| Compound | Space group | Method | Remark | Magnetic moment per formula unit [μB] |
|---|---|---|---|---|
| Hf5ZrN4 | C2/m | r2SCAN+rVV10 | - | 0.00 |
| AuCu3-type PuAl3 | - | r2SCAN-L | not the ground state; doubtful | 5.36 |